Calculated properties

| Compound | Symmetry | Method | Result |
|---|---|---|---|
| Ba2Cu3RhF12 | #166 | r2SCAN meta-GGA | site-resolved magnetic moment (Cu) 0.53 Bohr magnetons |
| MnRh2Ir8 | C2/m | r2SCAN meta-GGA | site-resolved magnetic moment (Mn) 3.43 Bohr magnetons; site-resolved magnetic moment (Rh) -0.18 Bohr magnetons |
| K2PuCl6 | C2/m | r²SCAN+U | site-resolved magnetic moment (Pu) 3.86 Bohr magnetons |
| CsK2UF6 | #146 | r²SCAN+U | site-resolved magnetic moment (U) 2.45 Bohr magnetons |
| CoHf4S8 | #12 | r2SCAN meta-GGA | site-resolved magnetic moment (Co) 1.85 Bohr magnetons |
| TiV5W2 | #139 | r2SCAN meta-GGA | site-resolved magnetic moment (Ti) 0.60 Bohr magnetons; site-resolved magnetic moment (W) -0.13 Bohr magnetons |
| MnAg3Zn4 | #123 | r2SCAN meta-GGA | site-resolved magnetic moment (Mn) 3.83 Bohr magnetons |
| Sc6RuSb2 | P-62m | r2SCAN meta-GGA | site-resolved magnetic moment (Ru) 0.06 Bohr magnetons |